crystal	symmetry	functional	enthalpy of formation [eV/atom]
tetragonal RbLiO	P4/nmm	HSE06+D3	-1.56
hexagonal ReOsB4	P-6m2	r2SCAN	-0.37
trigonal NiCuAl	P3m1	r2SCAN	-0.13
monoclinic lutetium orthotantalate	P2/c	r2SCAN	-3.46
tetragonal Mg2NiPtSb2	P-4m2	r2SCAN+rVV10	-0.60
MgBeSe2	P3m1	PET-OMAD-S (machine-learned potential)	-0.91
cubic rubidium auride	Fm-3m	r2SCAN+rVV10	-0.15
Zn4SeTe3	P-4m2	PET-OMAD-S (machine-learned potential)	-0.46
orthorhombic CaEu3Se4	Cmmm	r2SCAN+rVV10	-2.34
hexagonal CaCu2Zn3	P6/mmm	r2SCAN	-0.24
cubic antiperovskite Sr3PbO	-	PBEsol	-1.53
triclinic PaXeF9	P1	r2SCAN+D4	-2.50
orthorhombic SbOF3	Cmc21	r2SCAN+rVV10	-2.17
Heusler ScPt2In	-	r2SCAN	-1.01
orthorhombic TaMo3	Cmmm	rev-vdW-DF2	-0.08
Na3Ba2V2Se8	P2	r2SCAN	-1.37